DFT results

Task: estimate the DFT-r2SCAN result for Sc3NiAg (space group Fmmm, #69).
Answer: absorption cross section per unit volume of a small sphere in water from 400 to 700 nm 21 μm²/μm³ and absorption cross section per unit volume of a small sphere in water from 700 to 1350 nm 6.1 μm²/μm³

Q: What does DFT-r2SCAN give for Ba2GaSi3 (space group Fmmm, #69)?
A: The absorption cross section per unit volume of a small sphere in water from 400 to 700 nm is 15 μm²/μm³ and the absorption cross section per unit volume of a small sphere in water from 700 to 1350 nm is 13 μm²/μm³.

Task: estimate the DFT-r2SCAN result for Sc2CuGa2 (space group P4/mbm, #127).
Answer: absorption cross section per unit volume of a small sphere in water from 400 to 700 nm 18 μm²/μm³ and absorption cross section per unit volume of a small sphere in water from 700 to 1350 nm 6.2 μm²/μm³

Task: estimate the DFT-r2SCAN result for OsBe4Si (space group F-43m, #216).
Answer: absorption cross section per unit volume of a small sphere in water from 400 to 700 nm 5.1 μm²/μm³ and absorption cross section per unit volume of a small sphere in water from 700 to 1350 nm 0.96 μm²/μm³

Q: What does DFT-r2SCAN give for CeNiSn (space group Pnma, #62)?
A: The absorption cross section per unit volume of a small sphere in water from 400 to 700 nm is 14 μm²/μm³ and the absorption cross section per unit volume of a small sphere in water from 700 to 1350 nm is 5.3 μm²/μm³.

Task: estimate the DFT-r2SCAN result for Nb4AuB2S (space group P-6m2).
Answer: absorption cross section per unit volume of a small sphere in water from 400 to 700 nm 13 μm²/μm³ and absorption cross section per unit volume of a small sphere in water from 700 to 1350 nm 4.4 μm²/μm³

Q: What does DFT-r2SCAN give for YPd2CuAl4 (space group R-3m, #166)?
A: The absorption cross section per unit volume of a small sphere in water from 400 to 700 nm is 21 μm²/μm³ and the absorption cross section per unit volume of a small sphere in water from 700 to 1350 nm is 5.7 μm²/μm³.

Q: What does DFT-r2SCAN give for Pt5In (space group C2/m, #12)?
A: The absorption cross section per unit volume of a small sphere in water from 400 to 700 nm is 17 μm²/μm³ and the absorption cross section per unit volume of a small sphere in water from 700 to 1350 nm is 3.2 μm²/μm³.

Q: What does r2SCAN+rVV10 give for AuSnGeAs (space group R3m, #160)?
A: The absorption cross section per unit volume of a small sphere in water from 400 to 700 nm is 16 μm²/μm³ and the absorption cross section per unit volume of a small sphere in water from 700 to 1350 nm is 8.7 μm²/μm³.

Q: What does DFT-r2SCAN give for PaRuPt2 (space group P4/mmm, #123)?
A: The absorption cross section per unit volume of a small sphere in water from 400 to 700 nm is 7.6 μm²/μm³ and the absorption cross section per unit volume of a small sphere in water from 700 to 1350 nm is 4.7 μm²/μm³.

Q: What does DFT-r2SCAN give for Rh5IrPd2 (space group I4/mmm, #139)?
A: The absorption cross section per unit volume of a small sphere in water from 400 to 700 nm is 7.2 μm²/μm³ and the absorption cross section per unit volume of a small sphere in water from 700 to 1350 nm is 1.4 μm²/μm³.

Task: estimate the DFT-r2SCAN result for Ti4W2Ge5 (space group Ibam, #72).
Answer: absorption cross section per unit volume of a small sphere in water from 400 to 700 nm 13 μm²/μm³ and absorption cross section per unit volume of a small sphere in water from 700 to 1350 nm 4.9 μm²/μm³